DFT results

formula & symmetry & case & method & remark & formation energy [eV] \\
\hline
Pd2OCl2 & I41/amd & neutral chlorine vacancy (V_Cl), supercell size: 30 atoms, reference: pure elements & r²SCAN & - & 2.63 \\
orthorhombic Ruddlesden–Popper La4Ni3O10 & Cmce & neutral oxygen vacancy (V_O), O-rich growth conditions & r²SCAN & - & 2.60 \\
Ag3CuIn8 & P422 & neutral silver vacancy (V_Ag) (site 3 of 3), supercell size: 24 atoms, reference: pure elements & N12 & doubtful: it includes the strain energy of another functional's geometry & 0.65 \\
Zr3CoRu2 & P4/mmm & neutral zirconium vacancy (V_Zr), 2g position, fractional coordinates 0, 0, 0.34, Zr-rich chemical potential & r²SCAN & ends as Co on Zr's site beside a vacancy of Co & 3.24 \\
W2MoSe2Te4 & P-6m2 & neutral Se-on-Te antisite (site 1 of 2), 36-atom cell, from the pure elements & r2SCAN+rVV10 & - & -0.80 \\
InGa6As7 & R3m & neutral gallium vacancy (V_Ga) (site 4 of 6), supercell size: 42 atoms, reference: pure elements & r2SCAN+D3(BJ) & doubtful & 3.76 \\
ZrTi2N & Cmmm & neutral zirconium vacancy (V_Zr), Zr-rich growth conditions & r²SCAN & - & 4.62 \\
SrZnO2 & Pnma & neutral zinc vacancy (V_Zn), Zn-rich growth conditions & r2SCAN+rVV10 & - & 5.26 \\
In2AlAsSb2 & Pm & neutral indium vacancy (V_In) (site 2 of 4), supercell size: 24 atoms, reference: pure elements & vdW-DF2 & doubtful: it includes the strain energy of another functional's geometry & 0.79 \\
TlSbO3 & R-3 & neutral oxygen vacancy (V_O), supercell size: 30 atoms, reference: pure elements & PBEsol & - & 3.50 \\
MgCd5Te6 & P-4m2 & neutral magnesium-on-cadmium antisite (Mg_Cd) (site 1 of 3), supercell size: 24 atoms, reference: pure elements & BEEF-vdW & - & -0.87 \\
Cd3Zn4Se7 & R3 & neutral selenium vacancy (V_Se) (next to 1 Cd and 3 Zn), supercell size: 28 atoms, reference: pure elements & LDA & doubtful: it includes the strain energy of another functional's geometry & 3.45 \\